Computed values

With PBEsol, we obtain for ZnGa₂S₄ (zinc gallium sulfide) (I4̄2m, no. 121) a unit cell volume (14 atoms) of 282.9 Å³.
With HSE06, we obtain for LiMgZn₃Al (R3m, no. 160) a unit cell volume (hexagonal axes) of 301.1 Å³ and a number of atoms in the cell of 18.
Calculations on FeInO₃ (Pna2₁, no. 33) with r2SCAN yield a unit cell volume of 485.6 Å³ and a number of atoms in the cell of 40.
Calculations on C₄Cl₃CoO₄Pb (R3, no. 146) with rev-vdW-DF2 yield a unit cell volume (hexagonal axes, 39 atoms) of 795.7 Å³ and a volume per atom of 20.40 Å³.
Calculations on Sc₆Ga₂C (Fm3̄m, no. 225) with SCAN+rVV10 yield a unit cell volume (Z = 4) of 691.3 Å³ and a volume per atom of 19.20 Å³.
With PET-OMat-S (machine-learned potential), we obtain for VCu (Pm3̄m, no. 221) a unit cell volume (2 atoms) of 25.99 Å³ and a volume per atom of 13.00 Å³.
With r2SCAN, we obtain for Na₂ThF₆ (P6̄2m, no. 189) a unit cell volume (9 atoms) of 117.1 Å³.
With SCAN, we obtain for L10 iron platinum a unit cell volume (Z = 1) of 26.91 Å³ and a volume per atom of 13.45 Å³.
Calculations on Sr4BrCl7 (Pm) with r2SCAN yield a unit cell volume of 372.2 Å³ and a number of formula units Z of 1.
With r²SCAN+rVV10, we obtain for K₂BaMo₂O₈ (R3m, no. 160) a unit cell volume (hexagonal axes, Z = 3) of 643.1 Å³.
Calculations on antifluorite magnesium methanide with r2SCAN yield a unit cell volume (Z = 4) of 159.4 Å³.
Calculations on Ba₃InGa₃ (C2/m, no. 12) with r2SCAN yield a unit cell volume of 913.6 Å³ and a number of atoms in the cell of 28.
With PET-OMat-S (machine-learned potential), we obtain for Ga₄NSb₃ (Amm2, no. 38) a unit cell volume of 397.8 Å³, a number of atoms in the cell of 16 and a volume per atom of 24.86 Å³.
Calculations on BaSrTl6 (P4/mmm) with r2SCAN yield a unit cell volume of 253.0 Å³ and a number of formula units Z of 1.
With r2SCAN, we obtain for LiYPd₂As₂ (P3̄m1, no. 164) a unit cell volume of 104.1 Å³, a number of atoms in the cell of 6 and a volume per atom of 17.35 Å³.
With mBEEF, we obtain for Ba₆Mg₆As₅PH₆ (P31m, no. 157) a unit cell volume (Z = 1) of 544.2 Å³.
With r²SCAN+SOC, we obtain for Tl₂HSBr (P4mm, no. 99) a unit cell volume of 132.1 Å³ and a number of atoms in the cell of 5.
With SevenNet-0 (machine-learned potential), we obtain for NiCu2 (Fm-3m) a unit cell volume of 167.9 Å³, a number of atoms in the cell of 12 and a volume per atom of 13.99 Å³.
Calculations on SbO(AsO4) (P4/n) with r²SCAN+rVV10 yield a unit cell volume (14 atoms) of 161.4 Å³ and a volume per atom of 11.53 Å³.
With r²SCAN+U, we obtain for CdCl2-type nickel(IV) oxide a unit cell volume (hexagonal axes, 9 atoms) of 92.43 Å³.
With PW91, we obtain for α-aluminium a unit cell volume (4 atoms) of 66.42 Å³.
With r²SCAN+rVV10, we obtain for Ba2CdTeO6 (I4/m) a unit cell volume (Z = 2) of 290.0 Å³.
Calculations on VNi₅ (Cmmm, no. 65) with HSE06 yield a unit cell volume (Z = 2) of 128.1 Å³.
With r2SCAN, we obtain for Nd₄CuAl₃O₁₂ (P1̄, no. 2) a unit cell volume of 216.6 Å³ and a number of formula units Z of 1.